formula  space group  system  functional  remark  result
CaInP  P3m1, No. 156  -  PBEsol  doubtful  static dielectric constant ε_0 17.2
Ca2MgAl2  Immm  -  r2SCAN  -  average Bader charge of Ca 1.31 e; average Bader charge of Mg 1.17 e; average Bader charge of Al -1.90 e
LuScS2BrCl  Pmm2  -  r2SCAN+D3(BJ)  -  lowest optical phonon frequency at Γ (imaginary shown as negative) 60.86 cm-1
Li3In2(PO4)3  R-3, No. 148  free holes  HSE06 + spin-orbit coupling  The holes are so heavy that they may hop rather than move in bands, which the calculation assumes  peak thermoelectric power factor per relaxation time at 300 K 5.8 ×10¹⁰ W/(m K² s); peak thermoelectric power factor per relaxation time at 600 K 6.2 ×10¹⁰ W/(m K² s); peak thermoelectric power factor per relaxation time at 900 K 6.6 ×10¹⁰ W/(m K² s)